Simulation summary

* Rb2AgHg2Cl8 (space group C2/m): r2SCAN+rVV10 isochoric heat capacity (50 K) 161 J/(mol K), isochoric heat capacity (100 K) 243 J/(mol K), isochoric heat capacity (200 K) 296 J/(mol K), isochoric heat capacity (298 K) 311 J/(mol K), isochoric heat capacity (600 K) 321 J/(mol K), isochoric heat capacity (1000 K) 322 J/(mol K)
* TaPd2 (space group Cmcm), -0.8% biaxial strain in the (001) plane: PBEsol+DMFT electronic heat capacity coefficient γ 3.432 mJ/(mol K²)
* ZrTeSe (space group P63mc): r2SCAN+rVV10 energy above hull 12 meV/atom, cohesive energy 5.03 eV/atom, states at Fermi level 0.06 per eV per atom, unenhanced Sommerfeld coefficient 0.39 mJ/(mol K²), density 5.69 g/cm³, formation energy with spin-orbit coupling -1.299 eV/atom
* V2CrPd9 (space group P4/mmm): r²SCAN energy above hull 0.0 meV/atom, cohesive energy 4.39 eV/atom, states at Fermi level 0.86 per eV per atom, unenhanced Sommerfeld coefficient 24.4 mJ/(mol K²), density 10.49 g/cm³
* TiAl2 (space group Pmmn), (001) surface, 8.4 Å film: PBEsol+DMFT electronic heat capacity coefficient γ 8.118 mJ/(mol K²)
* Ca3MgO (space group Pm-3m): PET-OMAD-S (machine-learned potential) lowest optical phonon at the zone centre (negative if imaginary) 155.5 cm⁻¹, mean linear thermal expansion coefficient at 300 K 27.53 10⁻⁶/K, mean Grüneisen parameter at 300 K 2.188, heat capacity at constant pressure at 300 K 123.60 J/(mol K), entropy at 298.15 K 158.95 J/(mol K)
* KWO3 (space group Pm-3m): r2SCAN+rVV10, harmonic, at constant volume harmonic heat capacity at 298 K by r2SCAN 96.0 J/(mol K)
* Sr3BiP (space group Pnma): r2SCAN+rVV10 isochoric heat capacity (50 K) 62.5 J/(mol K), isochoric heat capacity (100 K) 96.5 J/(mol K), isochoric heat capacity (200 K) 115.5 J/(mol K), isochoric heat capacity (298 K) 120.5 J/(mol K), isochoric heat capacity (600 K) 123.5 J/(mol K), isochoric heat capacity (1000 K) 124.5 J/(mol K)